Computed values

With DFT-r2SCAN, we obtain for TiZr3O8 (P-43m, cubic) a unit-cell volume of 131.1 Å³ and a number of formula units Z of 1.

Calculations on Sn2NiLa6 (Fm-3m, cubic) with DFT-r2SCAN yield a unit-cell volume (Z = 4) of 1117 Å³ and a volume per atom of 31.03 Å³.

Calculations on Ga2Mg6N (Fm-3m, cubic) with DFT-r2SCAN yield a unit-cell volume (36 atoms) of 627.4 Å³.

Calculations on Pt5NiMg4 (P4/mmm, tetragonal) with DFT-r2SCAN yield a unit-cell volume (Z = 1) of 149.9 Å³.

Calculations on Ca7Mn16ZnAs16 (P3m1) with DFT-r2SCAN yield a unit-cell volume (Z = 1) of 858.0 Å³.

With DFT-HSE06, we obtain for lead(II) zirconate (Amm2, orthorhombic) a unit-cell volume of 145.9 Å³ and a number of formula units Z of 2.

Calculations on TiSi2O6 (C222, orthorhombic) with PET-OMat-S (machine-learned potential) yield a unit-cell volume of 288.3 Å³ and a number of atoms in the cell of 18.

With DFT-PBEsol, we obtain for BaLaTe2 (P4/mmm) a unit-cell volume of 145.4 Å³ and a number of atoms in the cell of 4.

Calculations on Pb2Pd4Mg3 (P-3m1, trigonal) with MACE-MPA-0 (machine-learned potential) yield a unit-cell volume (9 atoms) of 167.0 Å³.

Calculations on KMgCl3 (R-3, rhombohedral) with PET-OMAD-S (machine-learned potential) yield a unit-cell volume (hexagonal axes, 30 atoms) of 789.3 Å³.

Calculations on Al4O4I3Br (Cm, monoclinic) with rVV10 yield a unit-cell volume of 469.7 Å³, a number of formula units Z of 2 and a volume per atom of 19.57 Å³.

Calculations on γ-CuTi (P4/nmm, tetragonal) with DFT-PBE yield a unit-cell volume (Z = 2) of 57.79 Å³ and a volume per atom of 14.45 Å³.

Calculations on GaGeTe (P-3m1) with r²SCAN+rVV10 yield a unit-cell volume of 177.5 Å³ and a number of atoms in the cell of 6.

With DFT-PBEsol, we obtain for GaInPAs (R3m, rhombohedral) a unit-cell volume (hexagonal axes, 24 atoms) of 576.7 Å³.

With HISS+SOC, we obtain for HgNaLiF6 (P312, trigonal) a unit-cell volume (9 atoms) of 118.4 Å³.

Calculations on Al3Ga2N5 (R3m, rhombohedral) with DFT-r2SCAN yield a unit-cell volume (hexagonal axes, 30 atoms) of 324.5 Å³.

With r²SCAN+D4, we obtain for (As4S4)(SI2) (P1) a unit-cell volume (Z = 1) of 343.4 Å³.

Calculations on Co11Rh (Pmm2, orthorhombic) with DFT-PBEsol yield a unit-cell volume of 128.2 Å³ and a number of atoms in the cell of 12.

Calculations on Mg2ZnN2 (I4/mmm) with DFT-r2SCAN yield a unit-cell volume (Z = 2) of 118.4 Å³.

Calculations on zirconium(IV) oxide (Pca21, orthorhombic) with SevenNet-0 (machine-learned potential) yield a unit-cell volume (12 atoms) of 141.4 Å³ and a volume per atom of 11.78 Å³.

With DFT-PBE, we obtain for tetragonal dimolybdenum boride (I4/mcm, tetragonal) a unit-cell volume (Z = 4) of 146.9 Å³.

With DFT-HSE06, we obtain for MgAg2Sn (P4/mmm) a unit-cell volume of 78.60 Å³ and a number of formula units Z of 1.

With PET-OMat-S (machine-learned potential), we obtain for UCuGa (P63/mmc) a unit-cell volume of 106.2 Å³ and a number of atoms in the cell of 6.

Calculations on La2NiSb4 (P-4m2) with DFT-r2SCAN yield a unit-cell volume (Z = 1) of 194.0 Å³.